Simulation summary

crystal & symmetry & system & method & remark & result & experiment \\
\hline
LiAlPo₂ & I4̄2d, no. 122 & - & r2SCAN+rVV10 & - & electron effective mass m* 0.16 m_0 & - \\
Mn₂FePt₉ & P4/mmm, no. 123 & - & r2SCAN & - & total magnetic moment per atom 1.18 Bohr magnetons per atom & - \\
Mn₂Fe & P6̄2m, no. 189 & - & r2SCAN & - & ΔE_f 0.15 eV/atom & - \\
La₃CuO₂S₃ & Pnma, no. 62 & - & r2SCAN shifted to the HSE06 gap & - & calculated absorption edge offset above E_g 0.37 eV; direct-transition absorption onset at α = 10 × 10⁴ cm⁻¹ 2.66 eV; direct-transition absorption coefficient α(589 nm) 0.78 per μm; ideal solar cell efficiency for a 0.5 μm thick absorber with direct absorption only 17.2 % & - \\
LaGaSe₂ & Cm, no. 8 & - & r2SCAN+rVV10 and r2SCAN & signs depend on the cell's orientation & piezoelectric strain constant d11 0.4 pC/N; piezoelectric strain constant d12 -0.7 pC/N; piezoelectric strain constant d13 -0.4 pC/N; piezoelectric strain constant d15 3.1 pC/N; piezoelectric strain constant d24 -8.4 pC/N; piezoelectric strain constant d26 0.4 pC/N & - \\
Cu₃In₂(PO₄)₄ & P2₁/c, no. 14 & - & r2SCAN and HSE06 & - & static k value 7.2 & - \\
spodumene (LiAlSi₂O₆) & - & - & r2SCAN shifted to the HSE06 gap & - & n(589 nm) at 27° from the a axis 1.64; refractive index along the b axis at 589 nm 1.64; index of refraction at 589 nm for light polarized 48° from the c-axis 1.65 & refractive index = 1.68 (spodumene, at 589 nm, single value for birefringent crystal) \\
benitoite-type BaSnSi₃O₉ & - & Vac_O, site 6k at 0.42 0.28 0.25 & DD-RSH-CAM & further charges may be stable & (2+/0) defect level above the top of the valence band 4.53 eV; (2+/0) defect level below the bottom of the conduction band 3.79 eV & - \\
ordered Sr₀.₅Ca₀.₅TiO₃ & Cmcm, no. 63 & - & r2SCAN & - & ΔE_f -3.45 eV/atom & - \\
carbon diselenide & P4₂/mnm, no. 136 & at 1.5 GPa & HLE17 & doubtful & electron effective mass m* 1.17 m_0 & - \\
Ba₂MnCrO₆ & C2/m, no. 12 & - & r2SCAN+U & - & average Bader volume of Ba 22.9 Å^3; average Bader volume of Mn 6.5 Å^3; average Bader volume of Cr 6.6 Å^3; average Bader volume of O 13.0 Å^3 & - \\
CaRhPd₂B & P4/mmm, no. 123 & - & r2SCAN & - & average Bader volume of Ca 12.0 Å^3; average Bader volume of Rh 19.1 Å^3; average Bader volume of Pd 18.7 Å^3; average Bader volume of B 6.9 Å^3 & - \\